DFT results

La2NiPt4Si3 (space group P-4m2, no. 115) by r2SCAN -> magnetic moment on the nickel atom 0.28 Bohr magnetons
CoPd2 (space group Pnma, no. 62) by r2SCAN -> magnetic moment on the cobalt atom 2.28 Bohr magnetons
ZrTaCo4 (space group F-43m) by r2SCAN -> magnetic moment on the zirconium atom -0.16 Bohr magnetons, magnetic moment on the tantalum atom -0.09 Bohr magnetons, magnetic moment on the cobalt atom 1.44 Bohr magnetons
Mn3Pd4Ga (space group I4/mmm) by r2SCAN -> magnetic moment on the palladium atom 0.10 Bohr magnetons, magnetic moment on the gallium atom -0.03 Bohr magnetons
RhPd14Sn (space group Amm2, no. 38) by r2SCAN -> magnetic moment on the rhodium atom 0.94 Bohr magnetons
Co3Ni3Ir (space group P6_3/m, no. 176) by r2SCAN -> magnetic moment on the cobalt atom 2.04 Bohr magnetons, magnetic moment on the nickel atom 0.84 Bohr magnetons, magnetic moment on the iridium atom 0.74 Bohr magnetons
Mn4Co8Ga3Al (space group R-3m, no. 166) by r2SCAN -> magnetic moment on the aluminum atom -0.10 Bohr magnetons
Co2VIn (space group P4/mmm) by r2SCAN -> magnetic moment on the vanadium atom 0.33 Bohr magnetons